First-principles data

Task: estimate the PET-OMAD-S (machine-learned potential) result for ZnAl (space group No. 166).
Answer: unit-cell volume (hexagonal axes, 6 atoms) 91.87 Å³ and volume per atom 15.31 Å³

Q: What does DFT-PBE give for BaCaSi2 (space group No. 59)?
A: The unit-cell volume is 220.5 Å³ and the number of formula units Z is 2.